First-principles data

r2SCAN+rVV10 and r2SCAN predicts that KAsSe2 [Cc] has an effective longitudinal optical phonon frequency of 18 meV.

DFT-r2SCAN gives CaMgS2 [R-3m] an effective longitudinal optical phonon frequency of 47 meV.

DFT-r2SCAN predicts that RuSeS [P213] has an effective longitudinal optical phonon frequency of 41 meV.

DFT-r2SCAN gives La3Cu3Sb4 [I-43d] an effective longitudinal optical phonon frequency of 17 meV.